Calculated properties

## KHBr2 (I4/mcm), +3% shear strain between [001] and [100]
evGW0@r²SCAN results
theoretical band-gap energy: 7.3 eV

## Ir3Rh3Sn2 (R-3m), 2 + 2 superlattice
DFT (r2SCAN) results
N(E) within ~0.4 eV of E_F: 0.966 states/eV per atom

## RbFeF4 (P4/mmm)
r²SCAN+U results
remark: has imaginary modes; without LO-TO splitting
highest phonon wavenumber at q = 0 (without LO–TO splitting): 521 cm-1

## YAg3Ga3 (P21/m)
DFT (r2SCAN) results
absorptive part of the interband relative permittivity at 3 eV: 14
absorptive part of the interband relative permittivity at 5 eV: 5.0

## YCuSeS (P3m1)
DD-r²SCANH with spin-orbit coupling results
theoretical band-gap energy: 2.2 eV

## Ba3SeS2 (P-3m1)
r²SCAN+rVV10 results
rms thermal displacement of Ba atoms parallel to c at 298 K: 0.101 Å
u_rms,⊥c(Ba, 298 K): 0.101 Å
rms thermal displacement of Se atoms parallel to c at 298 K: 0.104 Å
u_rms,⊥c(Se, 298 K): 0.105 Å
rms thermal displacement of S atoms parallel to c at 298 K: 0.107 Å
u_rms,⊥c(S, 298 K): 0.106 Å

## Li5TaO5 (C2/c)
DFT (r2SCAN) results
effective mass of electrons along the crystallographic b axis: 0.63 m0
m_e* (6° from [100]): 0.86 m0
effective electron mass at 6° to the ab-plane normal: 0.92 m0

## NpOs2Si2 (I4/mmm)
DFT (r2SCAN) results
Fermi-level density of states: 0.48 per eV per atom

## RbDy2CuSe4 (Cmcm)
r²SCAN+rVV10 results
density of states effective mass for electrons: 0.86 m0
conduction-band effective DOS at 300 K: 2e+19 cm^-3
CB1–CB2 separation: 0.00 eV
hole effective mass m_p*: 0.71 m0
hole DOS mass m_dh: 0.85 m0
valence-band effective DOS at 300 K: 2e+19 cm^-3

## HfRhPdPt (Pmmm)
DFT (r2SCAN) results
EFG V_zz (Pd): -5.27 ×10²¹ V/m²
asymmetry parameter of the electric field gradient at Pd: 0.10
magnitude of C_Q(Pd): 84.1 MHz
position of the highest-frequency peak in the palladium NQR spectrum: 25.2 MHz

## Ga6PAs4Sb (Pmm2), As-site Si (site 3 of 4), 1 in 8
SCAN results
remark: doubtful: it includes the strain energy of another functional's geometry
ΔE_sub: 1.5 eV

## Ba3Lu4O9 (R3), Lu-on-Ba antisite defect, site 3a at 0 0 0.16
DD-RSH-CAM results
E(+/-) - E_VBM: 5.89 eV
E_CBM - E(+/-): 0.53 eV

## MnCo8 (I4/mmm)
r²SCAN+rVV10 results
average volume per atom: 11 Å³/atom

## ScAuPtZn (F-43m)
hybrid DFT (HSE06) results
remark: without LO-TO splitting
highest phonon wavenumber at q = 0 (without LO–TO splitting): 235 cm-1

## Mg3AsP (P3m1), temperature: 900, bands: hse06, carriers: electrons, doping: 19
perturbation theory (r²SCAN) results
optical dielectric constant (AMSET input): 8.3

## K4InO3 (P-1)
DFT (r2SCAN) results
number of electrons in occupied 2p states per O atom: 5.2
normalized first moment of the occupied O 2p projected density of states about the VBM: -1.52 eV